DFT results

r2SCAN+rVV10 run on ordered AuTe0.5S0.5 (Cm), calculated at 300 K finished: median free path ℓ of the phonons that carry heat = 30 nm, median group speed of heat-conducting phonon modes = 1.3 km s⁻¹, median relaxation time τ of the heat carriers = 23 ps
r²SCAN run on La2Pd2O7 (Fd-3m), at 600 K finished: median free path ℓ of the phonons that carry heat = 31 nm, median group speed of heat-conducting phonon modes = 2.9 km s⁻¹, median relaxation time τ of the heat carriers = 7.2 ps